Calculated properties

We ran r²SCAN with HSE06 band edges on an Au interstitial in ZnAu₂F₈ [#14] and found that its unpaired-electron count n_unp at a net charge of +2 is 1, its unpaired-electron count n_unp at a net charge of +1 is 0.00, its unpaired-electron count n_unp at a net charge of 0 is 1 and its unpaired-electron count n_unp at a net charge of -1 is 2.